Simulation summary

At the PBE+D3 level, Ag1 Bi1 O2 (R-3m) shows a unit cell volume (hexagonal axes) of 225.9 Å³ and a number of formula units Z of 3.
According to optB88-vdW, ZrNbMoIr (F-43m) has a volume of the conventional unit cell (Z = 4) of 275.1 Å³.
At the mBEEF level, Ge1 In2 Mg1 N4 (Pm) shows a volume of the unit cell (8 atoms) of 110.3 Å³.
According to r²SCAN+rVV10, ordered CdTe0.75Se0.25 (I-42m) has a cell volume of 530.2 Å³ and a number of atoms in the cell of 16.
According to GGA-PBEsol, Ge2 Mo3 Nb3 Si1 (P-62m) has a unit-cell volume (Z = 1) of 139.2 Å³.
At the r²SCAN level, B1 Be1 Nb1 (P63/mmc) shows a unit cell volume (6 atoms) of 60.36 Å³.
At the HSE12s level, MgPd2Ga (P4/mmm) shows a unit cell volume of 60.76 Å³ and a number of formula units Z of 1.
At the GGA-PBEsol level, YPt4CuGa2 (P4/mmm) shows a cell volume of 123.7 Å³ and a number of atoms in the cell of 8.